compound & symmetry & method & result \\
\hline
monoclinic TaNbS$_4$ & P2/m, monoclinic & rVV10 & volume of the conventional unit cell 119.9 Å³; number of atoms in the cell 6 \\
monoclinic LaY$_3$O$_6$ & Cm, monoclinic & PBEsol & volume of the conventional unit cell (20 atoms) 278.9 Å³ \\
triclinic Rb$_2$Hg$_3$Ti$_2$S$_8$ & P$\bar{1}$, triclinic & PBEsol & volume of the conventional unit cell (15 atoms) 394.9 Å³; volume per atom 26.32 Å³ \\
Pb3Si2Ge & Cm & PBEsol & volume of the conventional unit cell 359.3 Å³; number of atoms in the cell 12 \\
tetragonal ScTaGa & P4/nmm, tetragonal & PBEsol & volume of the conventional unit cell 113.7 Å³; number of atoms in the cell 6 \\
monoclinic Lu$_2$AlGaO$_6$ & Cm, monoclinic & PBEsol & volume of the conventional unit cell (20 atoms) 233.1 Å³ \\
L12 HfPt3 & Pm-3m & r2SCAN & volume of the conventional unit cell (4 atoms) 64.34 Å³ \\
triclinic Zn$_2$SnSiAs$_3$P & P1, triclinic & LDA & volume of the conventional unit cell 174.6 Å³; number of atoms in the cell 8 \\